Computed values

We ran r2SCAN meta-GGA on YCuAu2 (space group I4/mmm, #139) and found that its energy of formation is -0.54 eV/atom. We ran r2SCAN meta-GGA on MgAu2In (space group Pmmn) and found that its states at the Fermi level is 0.27 per eV per atom. When pyrope (Mg3Al2Si3O12) is calculated with r2SCAN meta-GGA, the bulk modulus is 176 GPa. In the lab, it shows a bulk modulus of 177 GPa (298 K, adiabatic). When NaCu2UBr8 (space group P-1, #2) is calculated with HSE06 hybrid DFT, the sizes of the largest moments within atomic spheres (U) is 1.93 μB and the sizes of the largest moments within atomic spheres (Cu) is 0.35 μB. We ran rev-vdW-DF2 on Ba2P (space group Fm-3m) and found that its lowest optical phonon at the zone centre (negative if imaginary) is 77.79 cm⁻¹. We ran r²SCAN with spin–orbit coupling on electrons in SrSi7P10 (space group P1, #1) (remark: The undoped crystal's own electrons and holes change the coefficient by 10 μV/K or more up to 10¹⁸ per cm³ at 900 K, and the second set's often at heavier doping and lower temperature too. Those values hang on the gap, and on giving electrons and holes the same relaxation time. r2SCAN usually makes a gap too narrow. HSE06 gives these bands a gap of 1.36 eV) and found that its Seebeck coefficient at 600 K (doping 1e+18 per cm³) is -558 μV/K, its Seebeck coefficient at 600 K (doping 1e+19 per cm³) is -364 μV/K, its Seebeck coefficient at 600 K (doping 1e+20 per cm³) is -193 μV/K and its Seebeck coefficient at 600 K (doping 1e+21 per cm³) is -74 μV/K. When RePt3O6 (space group Cmmm, #65) is calculated with PBEsol+U, the density of states within about 0.2 eV of the Fermi level is 0.491 states/eV per atom. When La3Ge5 (space group R32) is calculated with r2SCAN meta-GGA, the shear modulus is 48 GPa and the Young's modulus is 117 GPa. We ran r2SCAN meta-GGA on SrMgZnF6 (space group P-31c, #163) and found that its field gradient Vzz (F) is -4.03 ×10²¹ V/m² and its field gradient's asymmetry (F) is 0.94. When La2CdIn5 (space group P4/mmm, #123) is calculated with r²SCAN+rVV10, the volume is 26.4 Å³/atom. When a-Hf23.3La9.2Si5.6Al2O29.9N29.9 is calculated with r²SCAN+rVV10 (remark: a learned potential made the glass), the harmonic heat capacity (500 K) is 0.336 J/(g K) and the harmonic heat capacity (600 K) is 0.348 J/(g K). When Zr2Ga (space group I4/mcm) is calculated with r2SCAN meta-GGA, the highest phonon energy is 28 meV.